DFT results

According to HSE, Rh$_4$Pd$_3$BaO$_{12}$ [Im-3] has a calculated gap of one spin of 1.99 eV. According to HSE, MnCuS$_2$ [Pmma] has a calculated gap of one spin of 1.38 eV.